{"formula": "Li2CdSiS4", "sg": "Pmn2_1", "case": "Li-on-Si antisite, at the chemical potential limit most favorable to the defect", "xc": "r²SCAN with HSE06 band edges", "ΔHf (EF = E_VBM + Eg/2) [eV]": 2.46}
{"formula": "CsRb2NpO5", "sg": "Immm", "xc": "r²SCAN shifted to the HSE06 gap", "photon energy at which the direct absorption coefficient reaches 1 μm⁻¹ [eV]": 4.08, "calculated absorption onset energy minus bandgap [eV]": 0.99, "photon energy at which the direct absorption coefficient reaches 10 μm⁻¹ [eV]": 4.11, "absorption coefficient at 589 nm from direct transitions [per μm]": 0.00, "ideal solar cell efficiency η (thickness L = 0.5 μm, direct absorption) [%]": 0.6}
{"formula": "ordered Sr0.5Ca0.5P", "sg": "P-62m", "xc": "HSE06 + SOC", "ratio of a-axis electrical conductivity to relaxation time at 600 K without doping [×10¹⁸ per Ω m s]": 5.5e-05, "ratio of a-axis electrical conductivity to relaxation time at 900 K without doping [×10¹⁸ per Ω m s]": 0.0044, "intrinsic c-axis conductivity per unit relaxation time (σc/τ) at T = 600 K [×10¹⁸ per Ω m s]": 0.00025, "intrinsic c-axis conductivity per unit relaxation time (σc/τ) at T = 900 K [×10¹⁸ per Ω m s]": 0.020}
{"formula": "HgTe", "sg": "P3_221", "case": "biaxially strained by -1% in the (11-20) plane", "xc": "HSE06", "cell parameter a [Å]": 4.678, "c lattice constant [Å]": 10.22, "ρ [g cm⁻³]": 8.364, "nearest-neighbor distance averaged over all atoms [Å]": 2.700, "shortest Hg nearest-neighbour distance [Å]": 2.700, "longest Hg bond length in the first coordination shell [Å]": 2.701, "measured": "unstrained HgTe (F-43m): density 8.17 g/cm³"}